Calculated properties

Calculations on rhombohedral Al1 Cr1 F6 (R-3, No. 148) with r2SCAN+U shifted to the HSE06 gap yield a long-wavelength refractive index of 1.48, a clamped-ion dielectric permittivity ε(∞) of 2.18, a refractive index n (λ = 589 nm) of 1.49, a double refraction at long wavelengths of 0.002, a Δn(589 nm) of 0.003 and an Abbe value of 76. With r2SCAN+rVV10 shifted to the HSE06 gap, we obtain for triclinic C14H16N2O3 (P-1, No. 2) a long-wavelength refractive index of 1.78, a clamped-ion dielectric permittivity ε(∞) of 3.15, a refractive index n (λ = 589 nm) of 1.84, a double refraction at long wavelengths of 0.366, a Δn(589 nm) of 0.447 and an Abbe value of 15. With r2SCAN shifted to the HSE06 gap, we obtain for trigonal Tm2O2S (thulium oxysulfide) (P-3m1, No. 164) a long-wavelength refractive index of 2.15, a clamped-ion dielectric permittivity ε(∞) of 4.63, a refractive index n (λ = 589 nm) of 2.20, a double refraction at long wavelengths of 0.002, a Δn(589 nm) of 0.001 and an Abbe value of 32. Calculations on monoclinic Br2 Cl4 In2 Zr1 (C2/m, No. 12) with r2SCAN+rVV10 shifted to the HSE06 gap yield a long-wavelength refractive index of 2.14, a clamped-ion dielectric permittivity ε(∞) of 4.57, a refractive index n (λ = 589 nm) of 2.25, a double refraction at long wavelengths of 0.014, a Δn(589 nm) of 0.016 and an Abbe value of 14. With r2SCAN shifted to the HSE06 gap, we obtain for triclinic Br1 O4 Tm1 W1 (P-1, No. 2) a long-wavelength refractive index of 1.96, a clamped-ion dielectric permittivity ε(∞) of 3.85, a refractive index n (λ = 589 nm) of 2.01, a double refraction at long wavelengths of 0.096, a Δn(589 nm) of 0.105 and an Abbe value of 31. Calculations on Bi2TiO5 (Pnma) with r2SCAN shifted to the HSE06 gap yield a long-wavelength refractive index of 2.27, a clamped-ion dielectric permittivity ε(∞) of 5.15, a refractive index n (λ = 589 nm) of 2.36, a double refraction at long wavelengths of 0.057, a Δn(589 nm) of 0.068 and an Abbe value of 20. With r2SCAN shifted to the HSE06 gap, we obtain for LiTlPbO4 (Imma) a long-wavelength refractive index of 2.11, a clamped-ion dielectric permittivity ε(∞) of 4.43, a refractive index n (λ = 589 nm) of 2.21, a double refraction at long wavelengths of 0.024, a Δn(589 nm) of 0.023 and a direct optical absorption onset E_onset at 1 μm⁻¹ of 3.00 eV. With r2SCAN+rVV10 shifted to the HSE06 gap, we obtain for C4H7BrINS2 (Cc) a long-wavelength refractive index of 2.03, a clamped-ion dielectric permittivity ε(∞) of 4.12, a refractive index n (λ = 589 nm) of 2.13, a double refraction at long wavelengths of 0.293, a Δn(589 nm) of 0.380 and an Abbe value of 13. Calculations on trigonal Ca1 Sn2 Te3 (P-3m1, No. 164) with r2SCAN+rVV10 shifted to the HSE06 gap yield a long-wavelength refractive index of 4.07, a clamped-ion dielectric permittivity ε(∞) of 16.5, a refractive index n (λ = 589 nm) of 5.78, a double refraction at long wavelengths of 0.227, a Δn(589 nm) of 0.342 and a direct optical absorption onset E_onset at 1 μm⁻¹ of 1.14 eV. With r2SCAN+rVV10 shifted to the HSE06 gap, we obtain for C9H7BrN2O4 (P21) a long-wavelength refractive index of 1.77, a clamped-ion dielectric permittivity ε(∞) of 3.13, a refractive index n (λ = 589 nm) of 1.81, a double refraction at long wavelengths of 0.303, a Δn(589 nm) of 0.342 and an Abbe value of 23. Calculations on monoclinic As1 Ru1 Se1 (P21/c, No. 14) with r2SCAN shifted to the HSE06 gap yield a long-wavelength refractive index of 4.10, a clamped-ion dielectric permittivity ε(∞) of 16.8, a refractive index n (λ = 589 nm) of 4.70, a double refraction at long wavelengths of 0.128, a Δn(589 nm) of 0.703 and a direct optical absorption onset E_onset at 1 μm⁻¹ of 1.65 eV. Calculations on monoclinic Cd2 H1 Li1 O7 Se2 (P21/c, No. 14) with r2SCAN shifted to the HSE06 gap yield a long-wavelength refractive index of 1.84, a clamped-ion dielectric permittivity ε(∞) of 3.39, a refractive index n (λ = 589 nm) of 1.87, a double refraction at long wavelengths of 0.060, a Δn(589 nm) of 0.064 and an Abbe value of 36. With r2SCAN shifted to the HSE06 gap, we obtain for AuCm3O6 (P-1) a long-wavelength refractive index of 2.27, a clamped-ion dielectric permittivity ε(∞) of 5.15, a refractive index n (λ = 589 nm) of 2.37, a double refraction at long wavelengths of 0.287, a Δn(589 nm) of 0.371 and an Abbe value of 13. Calculations on hexagonal Ca1 Ni1 O3 (P63mc, No. 186) with r2SCAN+U shifted to the HSE06 gap yield a long-wavelength refractive index of 2.41, a clamped-ion dielectric permittivity ε(∞) of 5.80, a refractive index n (λ = 589 nm) of 2.59, a double refraction at long wavelengths of 0.267, a Δn(589 nm) of 0.315 and an Abbe value of 9.4. Calculations on monoclinic As2 K4 O16 U3 (P21/c, No. 14) with r2SCAN shifted to the HSE06 gap+SOC yield a long-wavelength refractive index of 1.79, a clamped-ion dielectric permittivity ε(∞) of 3.20, a refractive index n (λ = 589 nm) of 1.83, a double refraction at long wavelengths of 0.050, a Δn(589 nm) of 0.033 and an Abbe value of 25. Calculations on monoclinic B3 Bi1 Cd4 O10 (Cm, No. 8) with r2SCAN shifted to the HSE06 gap yield a long-wavelength refractive index of 1.96, a clamped-ion dielectric permittivity ε(∞) of 3.83, a refractive index n (λ = 589 nm) of 2.00, a double refraction at long wavelengths of 0.046, a Δn(589 nm) of 0.052 and an Abbe value of 27. With r2SCAN+U shifted to the HSE06 gap, we obtain for brownmillerite-type Sr2MnGaO5 a long-wavelength refractive index of 1.94, a clamped-ion dielectric permittivity ε(∞) of 3.77, a refractive index n (λ = 589 nm) of 2.00, a double refraction at long wavelengths of 0.095, a Δn(589 nm) of 0.128 and an Abbe value of 21. Calculations on triclinic Ir3 La5 Mg1 O16 (P-1, No. 2) with r2SCAN shifted to the HSE06 gap yield a long-wavelength refractive index of 2.77, a clamped-ion dielectric permittivity ε(∞) of 7.68, a refractive index n (λ = 589 nm) of 2.08, a double refraction at long wavelengths of 0.539, a Δn(589 nm) of 0.609 and a direct optical absorption onset E_onset at 1 μm⁻¹ of 1.20 eV. With r2SCAN shifted to the HSE06 gap, we obtain for K3NaTe2O8 (P-3m1) a long-wavelength refractive index of 1.67, a clamped-ion dielectric permittivity ε(∞) of 2.78, a refractive index n (λ = 589 nm) of 1.69, a double refraction at long wavelengths of 0.035, a Δn(589 nm) of 0.036 and an Abbe value of 35. Calculations on monoclinic Ge1 Li2 Te4 U1 (P2/m, No. 10) with r2SCAN+rVV10 shifted to the HSE06 gap yield a long-wavelength refractive index of 3.28, a clamped-ion dielectric permittivity ε(∞) of 10.8, a refractive index n (λ = 589 nm) of 3.56, a double refraction at long wavelengths of 0.335, a Δn(589 nm) of 1.247 and a direct optical absorption onset E_onset at 1 μm⁻¹ of 1.40 eV. Calculations on monoclinic C16H6CoN10 (P21/c, No. 14) with r2SCAN+rVV10 shifted to the HSE06 gap yield a long-wavelength refractive index of 1.72, a clamped-ion dielectric permittivity ε(∞) of 2.96, a refractive index n (λ = 589 nm) of 1.76, a double refraction at long wavelengths of 0.252, a Δn(589 nm) of 0.279 and an Abbe value of 26. With r2SCAN shifted to the HSE06 gap, we obtain for monoclinic Ge1 N2 Sr1 (P21/c, No. 14) a long-wavelength refractive index of 2.16, a clamped-ion dielectric permittivity ε(∞) of 4.68, a refractive index n (λ = 589 nm) of 2.23, a double refraction at long wavelengths of 0.056, a Δn(589 nm) of 0.060 and an Abbe value of 25. With r2SCAN shifted to the HSE06 gap, we obtain for BiAlO3 (R3m) a long-wavelength refractive index of 2.27, a clamped-ion dielectric permittivity ε(∞) of 5.14, a refractive index n (λ = 589 nm) of 2.34, a double refraction at long wavelengths of 0.048, a Δn(589 nm) of 0.065 and an Abbe value of 24. With r2SCAN shifted to the HSE06 gap, we obtain for monoclinic Bi1 K3 O6 Y2 (C2/m, No. 12) a long-wavelength refractive index of 1.97, a clamped-ion dielectric permittivity ε(∞) of 3.89, a refractive index n (λ = 589 nm) of 2.03, a double refraction at long wavelengths of 0.111, a Δn(589 nm) of 0.118 and an Abbe value of 24. Calculations on monoclinic Se6 Sn5 Sr1 (C2/m, No. 12) with r2SCAN+rVV10 shifted to the HSE06 gap yield a long-wavelength refractive index of 4.63, a clamped-ion dielectric permittivity ε(∞) of 21.4, a refractive index n (λ = 589 nm) of 4.75, a double refraction at long wavelengths of 0.213, a Δn(589 nm) of 0.517 and a direct optical absorption onset E_onset at 1 μm⁻¹ of 0.67 eV. With r2SCAN shifted to the HSE06 gap, we obtain for Ti2Pd2InSb (I-42d) a long-wavelength refractive index of 4.71, a clamped-ion dielectric permittivity ε(∞) of 22.2, a refractive index n (λ = 589 nm) of 3.93, a double refraction at long wavelengths of 0.003, a Δn(589 nm) of 0.249 and a direct optical absorption onset E_onset at 1 μm⁻¹ of 0.98 eV. Calculations on C7H5ONS (P21) with r2SCAN+rVV10 shifted to the HSE06 gap yield a long-wavelength refractive index of 1.91, a clamped-ion dielectric permittivity ε(∞) of 3.64, a refractive index n (λ = 589 nm) of 1.99, a double refraction at long wavelengths of 0.671, a Δn(589 nm) of 0.794 and an Abbe value of 15. Calculations on orthorhombic Pb4 Ra1 Se5 (Immm, No. 71) with r2SCAN+rVV10 shifted to the HSE06 gap yield a long-wavelength refractive index of 3.47, a clamped-ion dielectric permittivity ε(∞) of 12.0, a refractive index n (λ = 589 nm) of 4.47, a double refraction at long wavelengths of 0.126, a Δn(589 nm) of 0.436 and a direct optical absorption onset E_onset at 1 μm⁻¹ of 1.61 eV. With r2SCAN+rVV10 shifted to the HSE06 gap, we obtain for monoclinic Ca2 S5 Sb2 (P21/c, No. 14) a long-wavelength refractive index of 2.68, a clamped-ion dielectric permittivity ε(∞) of 7.16, a refractive index n (λ = 589 nm) of 3.13, a double refraction at long wavelengths of 0.204, a Δn(589 nm) of 0.443 and a direct optical absorption onset E_onset at 1 μm⁻¹ of 2.14 eV. Calculations on triclinic Mn1 O7 P2 (P-1, No. 2) with r2SCAN+U shifted to the HSE06 gap yield a long-wavelength refractive index of 1.88, a clamped-ion dielectric permittivity ε(∞) of 3.54, a refractive index n (λ = 589 nm) of 1.95, a double refraction at long wavelengths of 0.079, a Δn(589 nm) of 0.098 and an Abbe value of 15. Calculations on tetragonal Cs1 Ga1 H4 (P42/nmc, No. 137) with r2SCAN shifted to the HSE06 gap yield a long-wavelength refractive index of 1.60, a clamped-ion dielectric permittivity ε(∞) of 2.56, a refractive index n (λ = 589 nm) of 1.63, a double refraction at long wavelengths of 0.001, a Δn(589 nm) of 0.001 and an Abbe value of 33. Calculations on triclinic C2H6NI2 (P-1, No. 2) with r2SCAN+rVV10 shifted to the HSE06 gap yield a long-wavelength refractive index of 2.16, a clamped-ion dielectric permittivity ε(∞) of 4.68, a refractive index n (λ = 589 nm) of 2.49, a double refraction at long wavelengths of 1.021, a Δn(589 nm) of 1.679 and a direct optical absorption onset E_onset at 1 μm⁻¹ of 2.63 eV.